[PET-OMAD-S (machine-learned potential)] intermetallic Y2Zn2Tl [P4/mbm, No. 127]: ΔHf = -0.41 eV atom⁻¹
[DFT-r2SCAN] yttrium copper oxide YCu3O3 [P2/c, No. 13]: ΔHf = -1.67 eV atom⁻¹
[rev-vdW-DF2] zincblende CdSe: ΔHf = -0.56 eV atom⁻¹ [measured: CdSe (α, P63mc): formation enthalpy -136.6 kJ/mol (298.15 K, emf)]
[MACE-MPA-0 (machine-learned potential)] intermetallic HfLi3AuHg [P3m1, No. 156]: ΔHf = -0.25 eV atom⁻¹
[DFT-r2SCAN] barium lutetium telluride BaLu2Te4 [Pnma, No. 62]: ΔHf = -1.75 eV atom⁻¹
[r²SCAN+rVV10] Pb3Mn2Se2Te3 [R3m, No. 160] (remark: not the ground state): ΔHf = -0.57 eV atom⁻¹
[PET-OMat-S (machine-learned potential)] Sn8InTlZn6Ba4 [I-42m, No. 121]: ΔHf = -0.39 eV atom⁻¹
[DFT-r2SCAN] intermetallic YNiSn [P-62m, No. 189]: ΔHf = -0.68 eV atom⁻¹
[DFT-HSE06] magnesium tin telluride Mg2SnTe4 [I-42m, No. 121]: ΔHf = -0.64 eV atom⁻¹
[DFT-r2SCAN] n = 2 Ruddlesden–Popper phase Al2Pr2SrO7: ΔHf = -3.47 eV atom⁻¹
[DFT-r2SCAN] Bi3Te2S [P-3m1]: ΔHf = -0.22 eV atom⁻¹
[MACE-MPA-0 (machine-learned potential)] lanthanum copper tin selenide La3CuSnSe7 [P6_3, No. 173]: ΔHf = -1.43 eV atom⁻¹